compound & symmetry & case & observed & method & computed band gap [eV] \\
\hline
MgCdSe2 & R-3m & on the lattice of MgZnSe2 & - & HSE06 & 1.58 \\
AgNiRh2 & #139 & fixed NiAgCu2 cell & - & PBE & 0.00 \\
AlAsBN & #160 & -1% strain applied along the [0001] axis & - & PBEsol & 0.23 \\
K3La2Sb3 & #63 & - & - & r2SCAN+rVV10 & 0.59 \\
CLi5Se2 & #71 & - & - & r2SCAN & 2.80 \\
AgI2Na & #166 & - & - & HSE06 & 3.34 \\
zinc-blende CdSe & F-43m & at 1 GPa & CdSe (sphalerite, F-43m) at ambient pressure: band gap 1.7 eV (300 K, direct) & HSE06 & 1.28 \\
CLa2Te & #166 & - & - & HSE06 & 0.20 \\
AlN3SiSr & #9 & - & - & HSE06 & 4.60 \\
Au2S & #224 & under an applied pressure of 1 GPa & - & HSE06+D3(BJ) & 2.88 \\
Pt4Se5Te3 & #156 & ε = +3% along [1-100], all other strain components zero & - & PBE+D3(BJ) & 0.00 \\
CaRe2O8 & I-4 & start: r²SCAN & - & GW (G0W0@r2SCAN) & 6.20 \\